Calculated properties

| formula | symmetry | method | remark | formation enthalpy [eV per atom] |
|---|---|---|---|---|
| CsCuSe | No. 63 | mBEEF | doubtful: it includes the strain energy of another functional's geometry | -0.86 |